DFT results

r²SCAN+U gives MnSnSb2O8 (space group Cmmm, No. 65) (at 300 kelvin) a phonon frequency below which 50% of the heat is carried for a grain size of 100 nm of 119 cm^-1 and a phonon frequency below which 90% of the heat is carried for a grain size of 100 nm of 267 cm^-1.